Calculated properties

* NbW3 in Fm-3m: r2SCAN L* value 79, a* (CIELAB colour) 3, b* value 2, chroma (C*_ab) 3
* La4RuPt in C2/c: r2SCAN L* value 73, a* (CIELAB colour) -1, b* value 1, chroma (C*_ab) 1
* Ag4Au7Al in P-3m1: r2SCAN L* value 90, a* (CIELAB colour) 1, b* value 18, chroma (C*_ab) 18
* Ti2PdPt3 in Cmmm: r2SCAN L* value 80, a* (CIELAB colour) -1, b* value 0.00, chroma (C*_ab) 1
* MoPd6Sn in P4/mmm: r2SCAN L* value 85, a* (CIELAB colour) -2, b* value 4, chroma (C*_ab) 4
* Hf2Sn in Pnma: r2SCAN L* value 77, a* (CIELAB colour) 0.00, b* value 3, chroma (C*_ab) 3
* La2NiSi in R3m: r2SCAN L* value 75, a* (CIELAB colour) -1, b* value -1, chroma (C*_ab) 2
* Sr2ScZrAs4 in P2/m: r2SCAN+rVV10 L* value 67, a* (CIELAB colour) -3, b* value 11, chroma (C*_ab) 11
* TiIr2Al3 in Pmc2_1: r2SCAN L* value 75, a* (CIELAB colour) 1, b* value 0.00, chroma (C*_ab) 1
* Y8Si3Te3Se in R-3m: r2SCAN+rVV10 L* value 67, a* (CIELAB colour) 3, b* value 4, chroma (C*_ab) 5
* HfCuAl2 in Cmcm: r2SCAN L* value 74, a* (CIELAB colour) 4, b* value 0.00, chroma (C*_ab) 4
* ScCoPdIn in F-43m: r2SCAN L* value 76, a* (CIELAB colour) -4, b* value 10, chroma (C*_ab) 11